HoIr2 (Fd-3m) by r2SCAN meta-GGA -> unscreened plasma energy of free electrons 2.65 eV, lowest plasmon 12.95 eV, plasmonic quality −ε1/ε2 at 633 nm 0.17, sunlight absorbed by an opaque piece 34 %, daylight through a 10 nm film 13 %, mean interband ε2 from 800 to 2500 nm 62
La₂NSe (R3m, #160) by r2SCAN meta-GGA -> unscreened plasma energy of free electrons 1.72 eV, least unscreened plasma energy over polarisations 1.30 eV, lowest plasmon 0.53 eV, interband onset 0.81 eV, width of clear window above plasmon 0.28 eV, sunlight absorbed by an opaque piece 71 %
CuRh₂Ta (P4/mmm, #123) by r2SCAN meta-GGA -> unscreened plasma energy of free electrons 3.40 eV, least unscreened plasma energy over polarisations 3.15 eV, lowest plasmon 14.20 eV, sunlight absorbed by an opaque piece 42 %, daylight through a 10 nm film 10 %, width of hyperbolic range 0.00 eV
AuAg₃La₄ (Pm, #6) by r2SCAN meta-GGA -> unscreened plasma energy of free electrons 2.43 eV, least unscreened plasma energy over polarisations 2.24 eV, lowest plasmon 10.88 eV, plasmonic quality −ε1/ε2 at 633 nm 0.66, sunlight absorbed by an opaque piece 39 %, daylight through a 10 nm film 39 %
SnCa₂Ge (P2₁/m, #11) by r2SCAN meta-GGA -> unscreened plasma energy of free electrons 2.93 eV, least unscreened plasma energy over polarisations 2.24 eV, lowest plasmon 12.62 eV, sunlight absorbed by an opaque piece 60 %, daylight through a 10 nm film 24 %, width of hyperbolic range 0.05 eV
Cu₂Mg₄Ca (Cmmm, #65) by r2SCAN meta-GGA -> unscreened plasma energy of free electrons 6.76 eV, least unscreened plasma energy over polarisations 6.59 eV, lowest plasmon 10.57 eV, plasmonic quality −ε1/ε2 at 633 nm 2.0, sunlight absorbed by an opaque piece 16 %, daylight through a 10 nm film 38 %
AlZr₄C₂ (Cmcm, #63) by r2SCAN meta-GGA -> unscreened plasma energy of free electrons 3.35 eV, least unscreened plasma energy over polarisations 2.54 eV, lowest plasmon 17.77 eV, sunlight absorbed by an opaque piece 51 %, daylight through a 10 nm film 30 %, width of hyperbolic range 0.00 eV
Zn₅Au₁₂Sr₂ (R3̄m, #166) by r2SCAN meta-GGA -> unscreened plasma energy of free electrons 5.16 eV, least unscreened plasma energy over polarisations 4.82 eV, plasmonic quality −ε1/ε2 at 633 nm 1.7, sunlight absorbed by an opaque piece 22 %, daylight through a 10 nm film 38 %, width of hyperbolic range 0.00 eV
Zn₂Zr₃ (P4/mmm, #123) by r2SCAN meta-GGA -> unscreened plasma energy of free electrons 2.80 eV, least unscreened plasma energy over polarisations 1.39 eV, lowest plasmon 15.47 eV, sunlight absorbed by an opaque piece 43 %, daylight through a 10 nm film 20 %, width of hyperbolic range 0.00 eV
Rh2NiGa (P4/mmm) by r2SCAN meta-GGA -> unscreened plasma energy of free electrons 4.38 eV, least unscreened plasma energy over polarisations 4.14 eV, lowest plasmon 16.54 eV, plasmonic quality −ε1/ε2 at 633 nm 0.02, sunlight absorbed by an opaque piece 40 %, daylight through a 10 nm film 18 %
Ir₅RuV₄ (P4/mmm, #123) by r2SCAN meta-GGA -> unscreened plasma energy of free electrons 6.16 eV, least unscreened plasma energy over polarisations 4.92 eV, lowest plasmon 12.74 eV, sunlight absorbed by an opaque piece 32 %, daylight through a 10 nm film 12 %, width of hyperbolic range 0.00 eV
Sn₂Ru (I4/mcm, #140) by r2SCAN meta-GGA -> unscreened plasma energy of free electrons 5.53 eV, least unscreened plasma energy over polarisations 4.68 eV, lowest plasmon 16.03 eV, sunlight absorbed by an opaque piece 45 %, daylight through a 10 nm film 40 %, width of hyperbolic range 0.09 eV
PtNi₂Te₆ (C2/m, #12) by r2SCAN+rVV10 -> unscreened plasma energy of free electrons 4.11 eV, least unscreened plasma energy over polarisations 3.99 eV, lowest plasmon 18.54 eV, plasmonic quality −ε1/ε2 at 633 nm 0.44, sunlight absorbed by an opaque piece 35 %, daylight through a 10 nm film 22 %
Sc4GaSiC2 (P-6m2) by r2SCAN meta-GGA -> unscreened plasma energy of free electrons 4.35 eV, least unscreened plasma energy over polarisations 0.35 eV, lowest plasmon 13.17 eV, plasmonic quality −ε1/ε2 at 633 nm 0.17, sunlight absorbed by an opaque piece 46 %, daylight through a 10 nm film 35 %
AlZn₂La₈ (C2/m, #12) by r2SCAN meta-GGA -> unscreened plasma energy of free electrons 2.34 eV, least unscreened plasma energy over polarisations 2.04 eV, lowest plasmon 10.93 eV, plasmonic quality −ε1/ε2 at 633 nm 0.46, sunlight absorbed by an opaque piece 32 %, daylight through a 10 nm film 19 %
InAgSc (P6̄m2, #187) by r2SCAN meta-GGA -> unscreened plasma energy of free electrons 4.55 eV, least unscreened plasma energy over polarisations 3.69 eV, lowest plasmon 11.72 eV, plasmonic quality −ε1/ε2 at 633 nm 0.41, sunlight absorbed by an opaque piece 45 %, daylight through a 10 nm film 34 %
Ba₄NTe₂ (I4/mmm, #139) by r2SCAN+rVV10 -> unscreened plasma energy of free electrons 2.45 eV, least unscreened plasma energy over polarisations 1.46 eV, lowest plasmon 1.36 eV, width of clear window above plasmon 0.04 eV, sunlight absorbed by an opaque piece 73 %, daylight through a 10 nm film 83 %
Hf₅Sc₃N₈ (R3̄m, #166) by r2SCAN meta-GGA -> unscreened plasma energy of free electrons 6.93 eV, least unscreened plasma energy over polarisations 6.83 eV, lowest plasmon 2.77 eV, width of clear window above plasmon 0.27 eV, plasmonic quality −ε1/ε2 at 633 nm 9.1, sunlight absorbed by an opaque piece 17 %
Bi₂Ag₄Sr (R3̄m, #166) by r2SCAN meta-GGA -> unscreened plasma energy of free electrons 2.27 eV, least unscreened plasma energy over polarisations 2.21 eV, lowest plasmon 10.66 eV, sunlight absorbed by an opaque piece 52 %, daylight through a 10 nm film 22 %, width of hyperbolic range 0.00 eV
La4SnSbTe2 (P2/m) by r2SCAN+rVV10 -> unscreened plasma energy of free electrons 3.03 eV, lowest plasmon 0.79 eV, width of clear window above plasmon 0.00 eV, sunlight absorbed by an opaque piece 65 %, daylight through a 10 nm film 41 %, width of hyperbolic range 0.00 eV
Ni₇B₃ (P6₃mc, #186) by r2SCAN meta-GGA -> unscreened plasma energy of free electrons 3.07 eV, least unscreened plasma energy over polarisations 2.35 eV, lowest plasmon 15.57 eV, plasmonic quality −ε1/ε2 at 633 nm 0.21, sunlight absorbed by an opaque piece 39 %, daylight through a 10 nm film 29 %
Ag₂Pd₉Mo (P4/mmm, #123) by r2SCAN meta-GGA -> unscreened plasma energy of free electrons 3.52 eV, least unscreened plasma energy over polarisations 3.24 eV, lowest plasmon 7.94 eV, plasmonic quality −ε1/ε2 at 633 nm 0.33, sunlight absorbed by an opaque piece 32 %, daylight through a 10 nm film 16 %
Mg3Rh3In2 (Pmmm) by r2SCAN meta-GGA -> unscreened plasma energy of free electrons 4.58 eV, least unscreened plasma energy over polarisations 3.83 eV, lowest plasmon 13.64 eV, plasmonic quality −ε1/ε2 at 633 nm 0.41, sunlight absorbed by an opaque piece 40 %, daylight through a 10 nm film 37 %
Pt₆CaB₃ (Cm, #8) by r2SCAN meta-GGA -> unscreened plasma energy of free electrons 3.45 eV, least unscreened plasma energy over polarisations 2.85 eV, plasmonic quality −ε1/ε2 at 633 nm 0.23, sunlight absorbed by an opaque piece 39 %, daylight through a 10 nm film 23 %, width of hyperbolic range 0.00 eV
Ca2ScRh5Si2 (P4/mbm) by r2SCAN meta-GGA -> unscreened plasma energy of free electrons 3.60 eV, least unscreened plasma energy over polarisations 2.83 eV, lowest plasmon 12.46 eV, plasmonic quality −ε1/ε2 at 633 nm 0.15, sunlight absorbed by an opaque piece 44 %, daylight through a 10 nm film 35 %
InThH (Cmcm, #63) by r2SCAN meta-GGA -> unscreened plasma energy of free electrons 2.78 eV, least unscreened plasma energy over polarisations 2.33 eV, lowest plasmon 13.26 eV, plasmonic quality −ε1/ε2 at 633 nm 0.01, sunlight absorbed by an opaque piece 43 %, daylight through a 10 nm film 22 %
SrCuTe2Se4 (I-42m) by r2SCAN+rVV10 -> unscreened plasma energy of free electrons 3.66 eV, least unscreened plasma energy over polarisations 2.22 eV, lowest plasmon 15.89 eV, plasmonic quality −ε1/ε2 at 633 nm 0.23, sunlight absorbed by an opaque piece 51 %, daylight through a 10 nm film 49 %
Pt₃Li₄Si (R32, #155) by r2SCAN meta-GGA -> unscreened plasma energy of free electrons 3.09 eV, lowest plasmon 13.49 eV, sunlight absorbed by an opaque piece 46 %, daylight through a 10 nm film 29 %, width of hyperbolic range 0.00 eV, mean interband ε2 from 800 to 2500 nm 31
Al₃IrSc₂ (P6₃/mmc, #194) by r2SCAN meta-GGA -> unscreened plasma energy of free electrons 2.17 eV, least unscreened plasma energy over polarisations 1.68 eV, lowest plasmon 17.14 eV, sunlight absorbed by an opaque piece 45 %, daylight through a 10 nm film 23 %, width of hyperbolic range 0.00 eV
Y2Ni5Cu5 (Pmmm) by r2SCAN meta-GGA -> unscreened plasma energy of free electrons 4.08 eV, lowest plasmon 12.76 eV, plasmonic quality −ε1/ε2 at 633 nm 0.29, sunlight absorbed by an opaque piece 34 %, daylight through a 10 nm film 23 %, width of hyperbolic range 0.00 eV
SrAl3Si (I4mm) by r2SCAN meta-GGA -> unscreened plasma energy of free electrons 5.15 eV, least unscreened plasma energy over polarisations 3.02 eV, lowest plasmon 13.40 eV, sunlight absorbed by an opaque piece 41 %, daylight through a 10 nm film 15 %, width of hyperbolic range 0.02 eV
tetragonal Fe₂B (I4/mcm, #140) by r2SCAN meta-GGA -> unscreened plasma energy of free electrons 4.42 eV, sunlight absorbed by an opaque piece 41 %, daylight through a 10 nm film 21 %, mean interband ε2 from 800 to 2500 nm 39